Calculated properties

double perovskite Ba2ScNbO6 by MACE-MPA-0 (machine-learned potential) → unit-cell volume 577.4 Å³, number of formula units Z 4
SnCdO2 in P4mm by PBE+D3(BJ) → unit-cell volume (Z = 1) 66.71 Å³
orthorhombic Ta2Nb2Ir5 in Immm by DFT (PBEsol) → unit-cell volume (Z = 2) 280.3 Å³, volume per atom 15.57 Å³
orthorhombic calcium orthogermanate (Ca2GeO4) in Fddd by rigid-ion Morse (force field) → unit-cell volume 801.8 Å³, number of formula units Z 8
B1 aluminum phosphide by DFT-LDA → unit-cell volume 126.0 Å³, number of formula units Z 4, volume per atom 15.75 Å³
tetragonal iron(III) tantalate (FeTaO4) in P-42_1m by r2SCAN meta-GGA → unit-cell volume 132.7 Å³, number of atoms in the cell 12, volume per atom 11.06 Å³
rhombohedral La4Zn3 in R-3 by PET-OMAD-S (machine-learned potential) → unit-cell volume (hexagonal axes) 1068 Å³, number of formula units Z 6
β-diplatinum silicide by rMS-RPBEl → unit-cell volume (9 atoms) 129.3 Å³
Sr in Im-3m by PET-MAD-S 1.6 (machine-learned potential) → unit-cell volume 111.5 Å³, number of atoms in the cell 2
Sr3VN3 in Cmcm by MACE-MPA-0 (machine-learned potential) → unit-cell volume (Z = 4) 525.9 Å³
tetragonal spinel trimanganese tetraoxide by r2SCAN+U → unit-cell volume (Z = 4) 316.7 Å³
orthorhombic KScZr2O6 in Amm2 by MACE-MPA-0 (machine-learned potential) → unit-cell volume (20 atoms) 295.2 Å³, volume per atom 14.76 Å³